1. SnCN2H5Br3 (Amm2): PET-MAD-S 1.6 (machine-learned potential) (remark: doubtful: it relaxed to a cell whose proportions differ from the given one's by over 8%) unit cell volume 437.9 Å³, number of formula units Z 2
2. Sr2HfRuO6 (P4/mmm): r2SCAN+rVV10 cell volume V 129.1 Å³, number of formula units Z 1
3. Ho4Mn7Sn6 (Im-3m): DFT-PBE unit cell volume (Z = 2) 690.2 Å³
4. SnFCl (P4/nmm): DFT-PBE volume of the conventional unit cell (6 atoms) 121.9 Å³